Computed values

tetragonal ordered PdIn0.5Al0.5 (space group P4/mmm) | TPSS | volume of the conventional unit cell (4 atoms): 63.63 Å³
tetragonal Co24Pt5 (space group I4/m) | DFT-r2SCAN | unit cell volume (58 atoms): 680.9 Å³
TiMo2Al9 (space group Fmmm) | PET-OMat-S (machine-learned potential) | volume of the unit cell: 735.1 Å³ | number of atoms in the cell: 48 | volume per atom: 15.31 Å³
tetragonal Cs2TaOCl5 (space group I4mm) | SevenNet-l3i5 (machine-learned potential) | conventional cell volume (18 atoms): 582.7 Å³
orthorhombic RuCu6Pd2 (space group Immm) | DFT-r2SCAN | conventional cell volume: 226.2 Å³ | number of atoms in the cell: 18 | volume per atom: 12.57 Å³
cubic CaCdCo4O8 (space group F-43m) | SevenNet-0 (machine-learned potential) | unit-cell volume (Z = 4): 614.1 Å³
CuAu-type CuInSe2 | PET-MAD-S 1.6 (machine-learned potential) | cell volume (Z = 1): 98.31 Å³ | volume per atom: 24.58 Å³
YAP (YAlO3) | DFT-HSE06 | conventional cell volume (Z = 4): 202.6 Å³ | volume per atom: 10.13 Å³
orthorhombic Ta2AlC (space group Cmcm) | DFT-PBEsol | cell volume V (Z = 4): 226.2 Å³
orthorhombic CaPt2AuO6 (space group Cmmm) | DFT-r2SCAN | volume of the unit cell (20 atoms): 246.4 Å³ | volume per atom: 12.32 Å³
trigonal BaCaRu2O6 (space group P3m1) | SevenNet-0 (machine-learned potential) | conventional cell volume (10 atoms): 149.9 Å³
Sr2HfZrO6 (space group P21/c) | DFT-r2SCAN | cell volume: 275.2 Å³ | number of formula units Z: 2
monoclinic Mo4Rh2Ir3 (space group C2/m) | DFT-r2SCAN | unit cell volume: 263.2 Å³ | number of atoms in the cell: 18
orthorhombic Pd3Te (space group Cmcm) | DFT-r2SCAN | conventional cell volume (Z = 4): 278.7 Å³ | volume per atom: 17.42 Å³
trigonal PdRu6Sn4 (space group P3m1) | MACE-MPA-0 (machine-learned potential) | cell volume: 188.8 Å³ | number of formula units Z: 1 | volume per atom: 17.16 Å³
tetragonal Zr5Ni3 (space group P4/mmm) | DFT-PBEsol | unit cell volume: 139.7 Å³ | number of atoms in the cell: 8 | volume per atom: 17.46 Å³
rhombohedral IrCo3Si4 (space group R3) | GFN1-xTB (tight binding) | cell volume V (hexagonal axes, 24 atoms): 296.6 Å³ | volume per atom: 12.36 Å³
wurtzite GaBi | DFT-PBEsol | unit cell volume (4 atoms): 126.6 Å³ | volume per atom: 31.64 Å³
monoclinic Ba2InBiAs (space group P21/m) | r²SCAN+rVV10 | unit cell volume (Z = 2): 384.7 Å³
cubic perovskite PbTiO3 | DFT (LDA) | unit cell volume (5 atoms): 58.56 Å³
orthorhombic ThClF3 (space group Pnma) | r²SCAN+rVV10 | conventional cell volume (Z = 4): 314.8 Å³
tetragonal Zn2GeSe4 (space group I-4) | r²SCAN+rVV10 | conventional cell volume: 327.6 Å³ | number of formula units Z: 2
orthorhombic Sr2Bi3 (space group Immm) | PET-OMat-S (machine-learned potential) | unit cell volume (10 atoms): 361.9 Å³
tetragonal ZnY2GeN4 (space group I-42m) | r²SCANh | conventional cell volume: 234.8 Å³ | number of formula units Z: 2
monoclinic WMoTe4 (space group Cm) | r²SCAN+rVV10 | cell volume V: 315.8 Å³ | number of formula units Z: 2
wurtzite InP (space group P63mc) | WC | cell volume: 101.1 Å³ | number of formula units Z: 2
B2 RhAl (space group Pm-3m) | DFT-PBE | unit-cell volume: 27.03 Å³ | number of atoms in the cell: 2 | volume per atom: 13.52 Å³
L12 Fe3Pt (space group Pm-3m) | DFT-PBEsol | volume of the conventional unit cell (Z = 1): 49.29 Å³
orthorhombic Cs2PdSe2 (space group Immm) | DFT-PBEsol | unit-cell volume (Z = 2): 310.7 Å³
Hf3IrAl3Si2 (space group P-62m) | DFT-PBEsol | unit cell volume: 146.5 Å³ | number of atoms in the cell: 9
wurtzite AlAs (space group P63mc) | SCAN | unit cell volume (Z = 2): 91.41 Å³
hexagonal Ba6GaBi2 (space group P-62m) | DFT-r2SCAN | unit cell volume (9 atoms): 392.4 Å³